Simulation summary

We ran an independent-particle absorption spectrum (r2SCAN, shifted to HSE06's gap) on HgSnF6 [#148] and found that its birefringence at 589 nm is 0.012, its refractive index at 589 nm is 1.55 and its computed height of the onset of absorption above the band gap is 1.01 eV.